## B2NP [Cm, no. 8]
GFN1-xTB (tight binding) results
cell volume V: 211.6 Å³
number of formula units Z: 6